DFT results

| Formula | Symmetry | Theory | Distance between the nearest manganese and aluminum atoms [Å] | Smallest aluminum–aluminum separation d_min [Å] |
|---|---|---|---|---|
| MnAl10 | Fd-3m | r2SCAN | 2.53 | 2.65 |